{"formula": "AlCo2SbTa2", "sg": "I-42d", "xc": "HSE06 + spin-orbit coupling", "Seebeck coefficient α at 900 K without doping [μV K⁻¹]": -245}
{"formula": "NiP", "sg": "Pbca", "xc": "r2SCAN + spin-orbit coupling", "remark": "The undoped crystal's own electrons and holes change the coefficient by 10 μV/K or more up to 10²¹ per cm³ at 300 K, up to 10²¹ at 600 K and up to 10²¹ at 900 K, and the second set's often at heavier doping and lower temperature too. Those values, of which some even have their sign reversed, hang on the overlap, and on giving electrons and holes the same relaxation time. r2SCAN can close a real gap. HSE06 gives these bands no gap", "c-axis Seebeck coefficient αc (undoped, T = 300 K) [μV K⁻¹]": 9, "c-axis Seebeck coefficient αc (undoped, T = 600 K) [μV K⁻¹]": 9, "c-axis Seebeck coefficient αc (undoped, T = 900 K) [μV K⁻¹]": 6}
{"formula": "BaLaCuSeS2", "sg": "Cmcm", "xc": "r2SCAN + spin-orbit coupling", "Seebeck coefficient α at 900 K without doping [μV K⁻¹]": -586}
{"formula": "orthorhombic Ag2O4S", "sg": "Fddd", "xc": "r2SCAN + spin-orbit coupling", "undoped thermopower at 900 K with ∇T along a [μV K⁻¹]": -590, "Sb (undoped, 900 K) [μV K⁻¹]": -785, "c-axis Seebeck coefficient αc (undoped, T = 900 K) [μV K⁻¹]": -713}
{"formula": "SSe2Sn4Te", "sg": "P2/m", "xc": "r2SCAN + spin-orbit coupling", "remark": "The undoped crystal's own electrons and holes change the coefficient by 10 μV/K or more up to 10¹⁹ per cm³ at 300 K, up to 10²⁰ at 600 K and up to 10²⁰ at 900 K, and the second set's often at heavier doping and lower temperature too. Those values, of which some even have their sign reversed, hang on the overlap, and on giving electrons and holes the same relaxation time. r2SCAN can close a real gap. HSE06 gives these bands no gap", "Seebeck coefficient α at 300 K without doping [μV K⁻¹]": -49, "Seebeck coefficient α at 600 K without doping [μV K⁻¹]": -32, "Seebeck coefficient α at 900 K without doping [μV K⁻¹]": 8}
{"formula": "AgTeSe3", "sg": "C2/m", "xc": "HSE06 + spin-orbit coupling", "Seebeck coefficient α at 300 K without doping [μV K⁻¹]": -140, "Seebeck coefficient α at 600 K without doping [μV K⁻¹]": -106, "Seebeck coefficient α at 900 K without doping [μV K⁻¹]": -92}
{"formula": "Bi4Se3S3", "sg": "Pmc21", "xc": "HSE06 + spin-orbit coupling", "Seebeck coefficient α at 600 K without doping [μV K⁻¹]": -359, "Seebeck coefficient α at 900 K without doping [μV K⁻¹]": -306}
{"formula": "AsTa", "sg": "I41md", "xc": "r2SCAN + spin-orbit coupling", "remark": "The undoped crystal's own electrons and holes change the coefficient by 10 μV/K or more up to 10²⁰ per cm³ at 300 K, up to 10²⁰ at 600 K and up to 10²¹ at 900 K, and the second set's often at heavier doping and lower temperature too. Those values, of which some even have their sign reversed, hang on the overlap, and on giving electrons and holes the same relaxation time. r2SCAN can close a real gap. HSE06 gives these bands no gap", "Seebeck coefficient α at 300 K without doping [μV K⁻¹]": 5, "Seebeck coefficient α at 600 K without doping [μV K⁻¹]": -17, "Seebeck coefficient α at 900 K without doping [μV K⁻¹]": -22}